Calculated properties

## InAl3N4 (Amm2, orthorhombic), neutral Al_i center, 32-atom simulation cell, with respect to the elemental phases
DFT (LDA) results
remark: doubtful: it includes the strain energy of another functional's geometry
energy of formation: 5.33 eV

## Ca4Au3Sb (I4/mmm, tetragonal), neutral Sb_Au center (8-fold site), 32-atom simulation cell, with respect to the elemental phases
DFT (r2SCAN) results
energy of formation: -0.85 eV

## Mg14InBi (P4/mmm, tetragonal), neutral Va_Mg center (site 1 of 5), 32-atom simulation cell, with respect to the elemental phases
PET-OMAD-S (machine-learned potential) results
energy of formation: 0.79 eV

## In3Ga2AlSb6 (P2, monoclinic), neutral O_i center, 24-atom simulation cell, with respect to the elemental phases
DFT (r2SCAN) results
energy of formation: -2.21 eV